InAl3P3As in C2 was studied in DFT (r2SCAN), where its theoretical widest gap near the Fermi level equals 1.263 eV and its theoretical gap between filled and empty levels equals 1.263 eV.
Mg2ScO2(BO3) in Pbam was studied in DFT (r2SCAN), where its bulk over shear modulus equals 1.72, its longitudinal sound speed equals 9.07 km/s, its transverse sound speed equals 5.19 km/s, its mean sound speed equals 5.76 km/s, its Debye temperature equals 796 K and its minimum lattice thermal conductivity equals 2.3 W/(m K).
Within DFT (PBEsol), Li2SrPbSb2 in P-3m1 is found to have a bulk modulus of 38 GPa.
Within DFT (r2SCAN), Zr4NbHgCdTlB8 in P3m1 is found to have a volume of 13.5 Å³/atom.
PtMoS4 in P312 was studied in r2SCAN+rVV10, where its energy of formation equals -0.70 eV/atom.
CrMn2CoN in P4/mmm was studied in DFT (r2SCAN), where its absorption of a small sphere in water (400 to 700 nm) equals 15 μm²/μm³ and its absorption of a small sphere in water (700 to 1350 nm) equals 5.5 μm²/μm³.
Within r2SCAN+rVV10, Tl2YNpSe4 in P2/m is found to have a field gradient Vzz (Y) of 1.05 ×10²¹ V/m² and a field gradient's asymmetry (Y) of 0.10.
VCr2B4 in Immm was studied in DFT (r2SCAN), where its bulk modulus equals 226 GPa.
Within hybrid DFT (HSE06), Rh2Ni2Mg3In in Fmmm ((100) in-plane biaxial strain of +3%) is found to have a volume of 15.1 Å³/atom.
Within r2SCAN+U, CsCu2F5 in P21/c is found to have an electrons per atom (filled shells, Cs 5p) of 6.0, a band centre from the valence band top (filled shells, Cs 5p) of -5.42 eV, an electrons per atom (filled shells, Cu 3d) of 9.1, a band centre from the valence band top (filled shells, Cu 3d) of -2.83 eV, an electrons per atom (filled shells, F 2p) of 5.7 and a band centre from the valence band top (filled shells, F 2p) of -2.81 eV.
Within r2SCAN+D4, AgSbTe3 in R-3m is found to have a volume of 29.0 Å³/atom.
Nb3Sb in Pm-3n was studied in DFT (r2SCAN), where its vibrational free energy (50 K) equals 31 meV/atom, its vibrational free energy (100 K) equals 29 meV/atom, its vibrational free energy (200 K) equals 12 meV/atom, its vibrational free energy (298 K) equals -16 meV/atom, its vibrational free energy (600 K) equals -144 meV/atom and its vibrational free energy (1000 K) equals -374 meV/atom.